First-principles data

We ran r²SCAN on Ba8Pt4Au (Cm, no. 8) and found that its ωp is 1.29 eV, its RMS Fermi velocity is 2.55 ×10⁵ m/s, its ρ·λ is 80.8 ×10⁻¹⁶ Ω m², its smallest principal plasma frequency is 1.04 eV, its maximum Drude plasma frequency is 1.48 eV and its ρλ along the most favorable axis is 63.4 ×10⁻¹⁶ Ω m².
We ran r²SCAN on Hf6GaAs2 (P-62m) and found that its average interband ε₂ between 800 and 2500 nm is 29.
When BaSrAuO3 (C2/m) is calculated with r²SCAN, the bulk elastic modulus is 90 GPa.
When the AgBi2Se3Cl (010) surface (P2_1/m, no. 11) (6.1 Å film) is calculated with HSE06, the VBM depth below vacuum is 5.83 eV.